First-principles data

1. BaPdIn (P213): r²SCAN conventional cell volume 377.3 Å³, number of atoms in the cell 12